When Rb2Hg2InPb [C2/m] is calculated with r2SCAN meta-GGA, the mass per unit volume is 7.47 g/cm3, the energy above the convex hull of competing phases is 98 meV/atom, the cohesive energy (E_coh) is 1.47 eV per atom and the DOS(EF) is 0.50 per eV per atom.
We ran r2SCAN meta-GGA on MgRh6P4 [#187] and found that its mass per unit volume is 8.42 g/cm3, its energy above the convex hull of competing phases is 32 meV/atom, its cohesive energy (E_coh) is 5.16 eV per atom and its DOS(EF) is 0.40 per eV per atom.
When TlCuSc2Se4 [#160] is calculated with r2SCAN meta-GGA, the mass per unit volume is 5.89 g/cm3, the energy above the convex hull of competing phases is 12 meV/atom and the cohesive energy (E_coh) is 4.38 eV per atom.
We ran r2SCAN meta-GGA on CuNi2O3 [#12] and found that its mass per unit volume is 6.85 g/cm3 and its cohesive energy (E_coh) is 4.61 eV per atom.